r2SCAN with spin–orbit coupling run on InZnNi₆ (P4/mmm) finished: spin part of the magnetisation = 0.30 T